Simulation summary

triclinic C7H3O2N2Cl (P-1, triclinic) was studied in r²SCAN+rVV10, where its calculated energy gap equals 2.83 eV.
Within HSE06, RbK2UF6 (R3) is found to have a calculated energy gap of 1.57 eV.